1. Ag<sub>4</sub>Pd<sub>2</sub>GaAl in P-6m2: optB86b-vdW density of states within about 0.2 eV of the Fermi level 0.397 states/eV per atom
2. TiPtNiZn in I-4m2, (100) surface, 5.7 Å film: WC density of states within about 0.2 eV of the Fermi level 0.890 states/eV per atom
3. Y<sub>3</sub>As<sub>2</sub>Bi in P-3m1, -0.8% biaxial strain in the (0001) plane: DFT-PBEsol density of states within about 0.2 eV of the Fermi level 0.255 states/eV per atom, energy relative to the unstrained cell 1.163 meV/atom, mean in-plane stress, positive in tension -0.877 GPa
4. ZrMo<sub>2</sub>C<sub>2</sub> in Immm: r2SCAN+D3(BJ) density of states within about 0.2 eV of the Fermi level 0.586 states/eV per atom